Calculated properties

## MgBe4TeSe4 in P2_1, compare: mixture
PBEsol against the same mixture results
PBEsol energy relative to the mixture of competing phases: 42 meV/atom

## Ba2O(CN2) in R-3m
HSE06+D3 results
ΔEf: -1.48 eV/atom

## Sr2ZnBi2 in Pmmn
r2SCAN+rVV10 results
bulk modulus: 36 GPa

## SrTi2Bi2O in P4/mmm
r²SCAN results
ΔEf: -1.36 eV/atom